Calculated properties

crystal & symmetry & method & unsigned quadrupole coupling constant (QCC) of Pd [MHz] & highest Pd NQR frequency [MHz] & principal EFG component V$_{zz}$ at the Ga site [×10²¹ V/m²] & electric field gradient asymmetry η at the gallium nucleus & unsigned quadrupole coupling constant (QCC) of Ga [MHz] & highest Ga NQR frequency [MHz] \\
\hline
orthorhombic LaPdPt$_{2}$Ga$_{2}$ & Cmmm & r2SCAN meta-GGA & 48.2 & 14.4 & -7.97 & 0.15 & 33.0 & 16.5 \\